We ran DFT-HSE06 on ordered Zn0.125Hg0.875Se0.5Te0.5 (No. 156) (remark: doubtful: it includes the strain energy of another functional's geometry) and found that its enthalpy of mixing ΔH_mix from the P3m1 end members Zn2SeTe and Hg2SeTe is 9.858 meV atom⁻¹.